1. MnNi6As (space group Fm-3m), (331) surface: r2SCAN+rVV10 E_surf 2.31 J/m²
2. HgPd3 (space group I4/mmm, no. 139): r2SCAN 450 nm reflectance 53 %, 550 nm reflectance 59 %, 633 nm reflectance 64 %, 650 nm reflectance 64 %
3. NiZnMg30O32 (space group P4/mmm, no. 123): r2SCAN+U hole effective density of states (Nv) at 300 K 1.4e+20 cm^-3, energy offset ΔE to the next same-spin valence band 0.00 eV, depth of the opposite-spin valence-band top below the VBM 0.29 eV
4. ZnIrW (space group P4/nmm, no. 129): r2SCAN Fermi-level density of states g(E_F) in the presence of SOC 0.33 per eV per atom, cohesive energy per atom with spin-orbit coupling (SOC) 5.35 eV atom⁻¹
5. (11-20)-oriented ordered Mg0.5Hg0.5Se surface (space group R3m, no. 160), terminated by MgHgSe2 over MgHgSe2: r2SCAN+rVV10 direction-averaged surface stress (tensile positive) 0.3 N/m
6. ordered Cs1.5Rb0.5Se (space group P-4m2, no. 115): HSE06 calculated minimum direct energy gap 2.629 eV
7. RbAuSe2O8 (space group P-1, no. 2): r2SCAN calculated electronic band gap 2.34 eV
8. HgCuCs2Br6 (space group I4/mmm, no. 139): r2SCAN+rVV10 E_form -1.16 eV atom⁻¹